r2SCAN with HSE06 band edges predicts that a Be dopant on a B site in ZnTiB₂O₆ (P2₁/c) has a PL band width W(300 K) for electron capture by the 0 state of 0.75 eV.
r2SCAN+rVV10 predicts that TeSe3O (P1) has a Pugh ratio (K/G) of 2.29, a speed of longitudinal sound waves of 1.98 km s⁻¹, a transverse sound velocity of 1.04 km s⁻¹, a Debye sound velocity vD of 1.17 km s⁻¹, a characteristic Debye temperature Θ of 115 K and a minimum phonon thermal conductivity of 0.25 W m-1 K-1.
r2SCAN+rVV10 predicts that Rb3BiU3Se8 (R-3m) has a calculated band-gap energy of 0.00 eV.
r2SCAN + spin-orbit coupling gives C6H4BrCu2N5 (Cc) (remark: The undoped crystal's own electrons and holes change the coefficient by 10 μV/K or more up to 10¹⁸ per cm³ at 900 K, and the second set's often at heavier doping and lower temperature too. Those values hang on the gap, and on giving electrons and holes the same relaxation time. r2SCAN usually makes a gap too narrow) an intrinsic σ/τ at 600 K of 2.3e-05 ×10¹⁸ per Ω m s and an intrinsic σ/τ at 900 K of 0.0021 ×10¹⁸ per Ω m s.
DFT-PBEsol predicts that NiLaO₃ (R3̄c) has a formation enthalpy of -2.30 eV atom⁻¹.
GW (G0W0@r2SCAN) gives Be₃MgGeN₄ (P3m1) (start: r²SCAN) a calculated band-gap energy of 3.23 eV.
DFT-HSE06 gives Ti₅CsTe₈ (C2/m) a largest unsigned sphere-projected magnetic moment among titanium sites of 0.88 μ_B.
r2SCAN+rVV10 predicts that IrKCl₆ (F4̄3m) has a spectral reflectance R(λ) at 450 nm of 10 %, a spectral reflectance R(λ) at 550 nm of 5 %, a spectral reflectance R(λ) at 633 nm of 5 % and a spectral reflectance R(λ) at 650 nm of 5 %.
DFT-PBEsol predicts that InZr₄C₂Se (P6̄m2) has a mean atomic volume of 17.0 Å³ per atom.
DFT-HSE06 gives alumotantite (TaAlO₄) a formation enthalpy of -3.04 eV atom⁻¹.
DFT-r2SCAN gives Al₂InF₉ (P321) (T = 600 K) a Λ_median of heat-carrying phonons of 4.2 nm, a thermal-conductivity-weighted median phonon group velocity of 2.6 km s⁻¹ and a median lifetime of heat-carrying phonons of 1.5 ps.
r2SCAN+D3(BJ)-ATM predicts that BaSbSe₂F (P2₁/c) has a conduction-band effective mass of 0.45 m_e.
r2SCAN shifted to the HSE06 gap predicts that α-Ga₄GeO₈ (C2/m) has a n(589 nm) for E ⊥ bc of 1.84, a refractive index n in the crystallographic c direction at λ = 589 nm of 1.85 and a refractive index at 589 nm for light polarized along b of 1.88.
r2SCAN + spin-orbit coupling gives cubic antiperovskite InMn₃N a MAE per unit volume of -0.41 MJ/m³, a magnetic anisotropy ΔE of -0.059 meV per magnetic atom and a magnetic polarization J (spin only) of 0.59 T. As measured, it has a saturation moment per atom of 0.618 μB (perovskite, ferromagnetic, per Mn atom).
HSE06 + spin-orbit coupling gives conduction-band electrons in ordered Hg₀.₅Zn₀.₅Se (Pna2₁) a Seebeck coefficient at 600 K and a carrier concentration of 1e+18 cm⁻³ of -272 μV K⁻¹ and a Seebeck coefficient at 600 K and a carrier concentration of 1e+19 cm⁻³ of -112 μV K⁻¹.
r2SCAN with HSE06 band edges gives a Mg dopant on a Na site in Na₈CsB₂₁O₃₆ (I4̄) (at (x, y, z) = (0.1, 0.39, 0.95), Wyckoff 8g) (remark: further charges may be stable) a (+/0) level relative to the valence band maximum of 5.08 eV and a (+/0) level's depth below the conduction band minimum of 1.47 eV.
r2SCAN with HSE06 band edges predicts that Zn on Li's site in LiBO2 (I-42d) (remark: further charges may be stable) has a zero-phonon transition energy for hole capture by the q = -1 defect of 6.92 eV, a lattice relaxation energy for hole capture by the -1 charge state of 1.61 eV, a mean energy of the phonons coupled to hole capture by a centre of charge -1 of 80 meV, a lower limit of the Huang-Rhys parameter for hole capture at q = -1 of 20.2, a classical hole capture barrier from the configuration coordinate diagram (initial charge -1) of 4.40 eV and a PL band maximum ħω_max for radiative capture of a VBM hole in charge state -1 of 5.32 eV.
DFT-r2SCAN predicts that InPd₃Sr₄ (Pmm2) has a spectral reflectance R(λ) at 450 nm of 41 %, a spectral reflectance R(λ) at 550 nm of 52 %, a spectral reflectance R(λ) at 633 nm of 54 % and a spectral reflectance R(λ) at 650 nm of 53 %.
r2SCAN+rVV10 gives K3Ce2PaS6 (C2/m) a magnetization M of 0.33 μB per atom.
DFT-r2SCAN gives Hg₄PbF₁₀ (I4/m) an electron DOS effective mass of 1.5 m_e, an effective density of states for electrons at T = 300 K of 4.6e+19 cm⁻³, a CB1–CB2 separation of 2.01 eV, an effective mass of holes of 4.2 m_e, a mh* (DOS) of 10 m_e and a Nv at 300 K of 8.3e+20 cm⁻³.
DFT-r2SCAN predicts that alpha-Ti₄Bi₂O₁₁ has a formation enthalpy of -2.75 eV atom⁻¹.
DFT-r2SCAN gives MoV₂ (I4/mmm) (remark: elastically unstable) an elastic stiffness constant C11 of 324 GPa, an elastic stiffness constant C12 of 158 GPa, an elastic stiffness constant C13 of 158 GPa, an elastic stiffness constant C33 of 335 GPa, an elastic stiffness constant C44 of -4.3 GPa and an elastic stiffness constant C66 of 1.2 GPa.
r2SCAN+rVV10 predicts that CuCaSrO₂Br₂ (I4mm) has a magnetization M of 0.00 μB per atom.
r2SCAN+rVV10 gives the Ce(001)–Nb₂C(011̄2) interface an interface separation energy of 3.22 J m-2, a min(W_sep, 2γ_metal) of 2.92 J m-2, a contact angle of 0 degrees and an equilibrium interfacial distance d0 of 1.92 Å.
DFT-r2SCAN predicts that the 193Ir nuclear gamma resonance (NGR) spectrum of Sn₃IrGe (C2/m) has an isomer shift at Ir nuclei with respect to a metallic Ir absorber of -0.11 mm/s.
DFT-r2SCAN gives the (001) surface of YMn4Al8 (I4/mmm) a work function φ of 3.59 eV.
DFT-r2SCAN gives Ca₂H₃Br (P3̄m1) a conduction-band effective mass parallel to the ab plane of 0.83 m_e and an electron effective mass along c of 0.58 m_e.
DFT-r2SCAN predicts that RaVN2 (Cmce) has an energy above the hull (EAH) of 13 meV atom⁻¹, a cohesive energy Ec of 5.12 eV atom⁻¹, a crystal density of 7.25 g/cm³ and a formation enthalpy with spin-orbit coupling of -1.188 eV atom⁻¹.
rVV10 predicts that PtHf₂SSe₅ (P3m1) (4 GPa) has a lowest zone-centre optic mode frequency (negative when imaginary) of 30.28 1/cm.
vdW-DF3-opt2 gives Ba2Cu3O5 (Cmmm) a mean atomic volume of 15.0 Å³ per atom.
DFT-r2SCAN gives VCr₂Tl₂Se₆ (C2/m) an electric field gradient Vzz at Tl of -11.8 ×10²¹ V/m², a Tl quadrupolar asymmetry parameter ηQ of 0.06, an electric field gradient Vzz at Cr of 0.56 ×10²¹ V/m², a Cr quadrupolar asymmetry parameter ηQ of 0.77, an absolute value of eQV_zz/h at the chromium nucleus of 2.02 MHz and a highest Cr NQR frequency of 1.11 MHz.
GW (G0W0@r2SCAN) gives ordered Ca₂CdSb₀.₅As₀.₅Bi (Cm) (using the Ca₄Zn₂SbAsBi₂ cell parameters) a calculated band-gap energy of 1.03 eV.